{"formula": "RaMn2Am2O7", "sg": "I4/mmm", "xc": "DFT-HSE06", "maximum magnitude of the atomic-sphere moment μ(Am) [μ_B]": 5.37, "maximum magnitude of the atomic-sphere moment μ(Mn) [μ_B]": 3.51}
{"formula": "cobalt trifluoride (CoF3)", "sg": "No. 221", "xc": "DFT-r2SCAN", "magnetic moment [μ_B/atom]": 1.00}
{"formula": "C20H32Cl9In3P4", "sg": "No. 1", "xc": "r2SCAN+rVV10", "electron band mass [m₀]": 5.30}
{"formula": "AgYO2", "sg": "No. 62", "xc": "DFT-HSE06", "calculated smallest direct band-gap energy Eg,dir [eV]": 2.94, "calculated energy gap including spin-orbit interaction [eV]": 2.94}
{"formula": "AuAgPd8", "sg": "No. 10", "case": "on the lattice of Cu8AgAu", "xc": "HSE03", "calculated bandgap energy [eV]": 0.00}
{"formula": "CsCdBrCl2", "sg": "P4/mmm", "xc": "r2SCAN+rVV10", "splitting of the top two valence bands [eV]": 0.13}
{"formula": "CH3O4PZn", "sg": "No. 148", "xc": "r2SCAN+rVV10", "electron DOS mass mde [m₀]": 1.1, "conduction-band effective DOS at 300 K [cm^-3]": 2.8e+19, "ΔE to next CB [eV]": 0.96, "hole effective mass mp* [m₀]": 6.8, "m*_DOS,h [m₀]": 11, "effective density of states in the valence band at 300 K [cm^-3]": 8.9e+20}
{"formula": "WNbS4", "sg": "No. 38", "xc": "HSE06+D3(BJ)", "remark": "doubtful", "mean atomic volume [A^3/atom]": 17.2}